According to LDA, C12H4F4I2O2 in P-1 (remark: doubtful: the cell isn't fully relaxed) has a volume of the conventional unit cell of 302.8 Å³ and a number of atoms in the cell of 24.

At the r²SCAN level, Th2Zn in I4/mcm shows a unit cell volume of 322.9 Å³ and a number of formula units Z of 4.